Computed values

| compound | symmetry | system | theory | resistivity times mean free path, ρλ (along c) [10⁻¹⁶ Ω m²] |
|---|---|---|---|---|
| Ti2NbSi3 | P-6m2, no. 187 | - | r²SCAN | 36.07 |
| TiAl2Si2 | P-3m1, no. 164 | lattice parameters set to ScAl2Si2 values | r²SCAN | 42.77 |
| HfV2C2N | P3m1 | on the lattice of HfTi2C2N | GGA-PBEsol | 40.71 |
| LaAuGa3 | I4mm, no. 107 | lattice parameters set to LaNiGa3 values | GGA-PBEsol | 20.80 |